Simulation summary

- Mn$_{5}$V$_{3}$ (Cmmm): DFT-r2SCAN plasma frequency 3.34 eV, √⟨v_F²⟩ 4.32 ×10⁵ m/s, ρ$_{0}$ × λ 20.4 ×10⁻¹⁶ Ω m², plasma frequency along the direction where it is lowest 3.26 eV, maximum plasma frequency 3.42 eV, ρλ product along the best axis 20.0 ×10⁻¹⁶ Ω m²